* Pt2HfO6 (Cmmm): r²SCAN magnetic moment 0.00 μB/formula unit